Computed values

Q: What does HSE06 give for Sr4NiCoFe2O12 (Cm)?
A: The theoretical VBM–CBM gap is 0.00 eV.

Q: What does r2SCAN give for AcCuOsO₆ (P1)?
A: The effective mass of holes at 19° to the b-axis is 6.2 m₀ and the hole effective mass at 20 degrees from the direction perpendicular to the ab plane is 9.6 m₀.

Task: estimate the r2SCAN result for AlBP₂ (Pmn2₁) (uniaxial [100] strain of +2.25%).
Answer: mean atomic volume 16.0 Å³ per atom

Task: estimate the r2SCAN result for LaAgGa₆ (P4/mmm).
Answer: G-modulus 36.6 GPa, modulus of elasticity 94.8 GPa, Poisson's coefficient ν 0.29, theoretical density 6.99 g/cm^3, bulk modulus of elasticity 76.7 GPa and universal elastic anisotropy (A_U) 0.41

Task: estimate the r2SCAN result for YZnIn (Imm2).
Answer: electric field gradient (EFG) V_zz at zinc nuclei 2.17 ×10²¹ V/m², asymmetry parameter η of the Zn EFG tensor 0.28, modulus of the zinc nuclear quadrupole coupling e²Qq/h 6.41 MHz, highest NQR transition frequency for Zn 1.89 MHz, electric field gradient (EFG) V_zz at indium nuclei 11.1 ×10²¹ V/m² and asymmetry parameter η of the In EFG tensor 0.09

Q: What does r2SCAN give for carbon substituting for nitrogen (next to 2 Al, 1 Ga and 1 In) in InGaAl₃N₅ (Cm) (sublattice concentration 1/15)?
A: The substitution energy E_sub is 4.01 eV.

Q: What does r2SCAN+U and HSE06 give for Mg₂NiO₃ (P3̄m1)?
A: The static dielectric constant is 10.2.

Q: What does r2SCAN give for RbO₂Cl (Cmcm) ((001) in-plane biaxial strain of +1%)?
A: The theoretical VBM–CBM gap is 2.89 eV.